{"formula": "CoFeCl4", "sg": "P-42c", "xc": "r2SCAN+U+rVV10", "me* (∥ ab) [m₀]": 8.3, "electron effective mass along c [m₀]": 5.8}
{"formula": "C₅H₁₀ClNO", "sg": "P2₁2₁2₁", "xc": "r2SCAN+rVV10", "electron effective mass me* along the a direction [m₀]": 3.8, "electron mass parallel to the b-axis [m₀]": 4.5, "electron effective mass along c [m₀]": 6.5}
{"formula": "NaTiCl₂F₂", "sg": "C2/c", "xc": "r2SCAN+U", "electron effective mass along c [m₀]": 8.0, "electron mass parallel to the b-axis [m₀]": 10}
{"formula": "Sr₄GdBiO₈", "sg": "P2/m", "xc": "DFT-r2SCAN", "electron mass parallel to the b-axis [m₀]": 0.52, "electron mass 19° off the c-axis [m₀]": 0.66, "CB effective mass me* at 19° from the a* direction [m₀]": 0.87}
{"formula": "Cs₃Pm₂SmTe₆", "sg": "C2/m", "xc": "r2SCAN+rVV10", "electron mass parallel to the b-axis [m₀]": 0.41, "electron effective mass me* along the a direction [m₀]": 0.41, "out-of-plane (⊥ ab) electron effective mass m* [m₀]": 0.63}
{"formula": "Sr2GaUO6", "sg": "P21/c", "xc": "r2SCAN+U", "electron mass parallel to the b-axis [m₀]": 1.5, "electron effective mass me* along the a direction [m₀]": 1.9, "out-of-plane (⊥ ab) electron effective mass m* [m₀]": 12}
{"formula": "RaPbF4", "sg": "P4/nmm", "xc": "r2SCAN+rVV10", "me* (∥ ab) [m₀]": 0.43, "electron effective mass along c [m₀]": 13}
{"formula": "C₂₃H₄₀N₂O₅", "sg": "P1", "xc": "r2SCAN+rVV10", "electron effective mass me* along the a direction [m₀]": 7.7}
{"formula": "TiVO4", "sg": "P21/c", "xc": "r2SCAN+U", "electron mass parallel to the b-axis [m₀]": 2.1, "electron mass 10° off the c-axis [m₀]": 4.8, "CB effective mass me* at 10° from the a* direction [m₀]": 17}
{"formula": "Na₃NdTb₂S₆", "sg": "C2/m", "xc": "DFT-r2SCAN", "electron mass parallel to the b-axis [m₀]": 0.50, "electron effective mass me* along the a direction [m₀]": 0.50, "out-of-plane (⊥ ab) electron effective mass m* [m₀]": 0.70}
{"formula": "Ag₄MnGe₂S₇", "sg": "Cc", "xc": "DFT-r2SCAN", "electron effective mass along an axis tilted 5 degrees from [101] [m₀]": 0.22, "electron mass 24° off the c-axis [m₀]": 0.28, "electron mass parallel to the b-axis [m₀]": 0.30}
{"formula": "FrNbS₄", "sg": "C2/c", "xc": "r2SCAN+rVV10", "electron mass 9° off the c-axis [m₀]": 0.45, "CB effective mass me* at 9° from the a* direction [m₀]": 2.2, "electron mass parallel to the b-axis [m₀]": 15}